We ran r2SCAN meta-GGA on Y3AgAl3Ge2 in #189 and found that its Y 4d orbital occupancy per atom is 2.2, its DOS-weighted average of E − EF over occupied Y 4d states is -2.57 eV, its Ag 4d orbital occupancy per atom is 9.7, its DOS-weighted average of E − EF over occupied Ag 4d states is -6.28 eV, its Al 3p orbital occupancy per atom is 2.3 and its DOS-weighted average of E − EF over occupied Al 3p states is -3.46 eV.
We ran DFT (PBEsol) on Cu4TlIn3Te8 in #5 and found that its volume per atom is 29.9 Å3/atom.
When LiSrScBr6 in #163 is calculated with r²SCAN+rVV10 shifted to the HSE06 gap, the energy at which direct absorption first reaches 1 per micrometre is 4.64 eV, the calculated absorption onset relative to the band gap is 0.05 eV, the energy at which direct absorption first reaches 10 per micrometre is 4.69 eV, the direct-transition absorption coefficient α(589 nm) is 0.00 per μm and the ideal solar cell efficiency η (thickness L = 0.5 μm, direct absorption) is 0.0 %.
We ran DFT-LDA on Au7Ge in Fm-3m and found that its formation energy per atom is 0.04 eV atom⁻¹.